Sn2Pt2AcLi (P-3m1, no. 164) was studied in r2SCAN, where its V/N equals 22.5 Å³ per atom. Within r2SCAN, Ga4AlNP4 (R3m, no. 160) is found to have a volumetric mass density of 4.043 g/cm^3, a ⟨dNN⟩ of 2.229 Å, a cell parameter a of 3.715 Å, a c lattice constant of 45.75 Å and an avg. NN distance at the P site (4 neighbors) of 2.319 Å.